r²SCAN run on Ti3CoIr2Al6 [Cmmm] finished: cell volume (Z = 2) = 347.7 Å³, volume per atom = 14.49 Å³
r²SCAN run on Pb2ZrTiO6 [P4/mmm] finished: unit-cell volume = 132.7 Å³, number of atoms in the cell = 10